First-principles data

| Formula | Symmetry | Method | Result |
|---|---|---|---|
| CsPt2O3 | P-3m1 | r2SCAN+rVV10 | cell volume V (Z = 2) 215.4 Å³ |
| VCo5 | Cmmm | DFT (r2SCAN) | unit cell volume (12 atoms) 132.5 Å³ |
| RbScCl3 | P6_3/mmc | r2SCAN+rVV10 | unit cell volume (10 atoms) 262.3 Å³; volume per atom 26.23 Å³ |
| ZnSnTe2 | P4/mmm | DFT (PBEsol) | cell volume V 108.1 Å³; number of atoms in the cell 4 |
| GaAl2PAs2 | I-4m2 | DFT (PBE) | unit cell volume (12 atoms) 273.5 Å³ |
| InAl2P2Sb | Imm2 | DFT (PBEsol) | unit cell volume 293.8 Å³; number of formula units Z 2; volume per atom 24.49 Å³ |
| LiCrP2S6 | C2/c | r2SCAN+rVV10 | volume of the unit cell (40 atoms) 816.4 Å³; volume per atom 20.41 Å³ |
| (NH4)2K10LiZn6RhF28 | P1 | r2SCAN+rVV10 | cell volume 687.7 Å³; number of formula units Z 1 |
| CsRb(N3)2 | P4/mcc | DFT (r2SCAN) | unit-cell volume 323.5 Å³; number of atoms in the cell 16 |
| LiTlHfSe3 | Cmcm | DFT (r2SCAN) | conventional cell volume 586.8 Å³; number of formula units Z 4; volume per atom 24.45 Å³ |
| TaNb2N3 | R32 | DFT (r2SCAN) | unit cell volume (hexagonal axes) 194.9 Å³; number of formula units Z 3 |
| CsMg4P2As | P4/mmm | PBEsol+D3(BJ) | unit cell volume (Z = 1) 191.1 Å³; volume per atom 23.89 Å³ |
| Cs3RbPu2Br9 | C2/m | r2SCAN+rVV10 | unit cell volume (Z = 2) 1241 Å³ |
| TiSe | P6_3/mmc | DFT-LDA | volume of the conventional unit cell 64.59 Å³; number of formula units Z 2 |
| TlAgPtF6 | P312 | DFT (PBEsol) | conventional cell volume 165.0 Å³; number of atoms in the cell 9; volume per atom 18.33 Å³ |
| Rb2CeCu3Te5 | C2/m | r2SCAN+rVV10 | unit-cell volume (44 atoms) 1314 Å³; volume per atom 29.87 Å³ |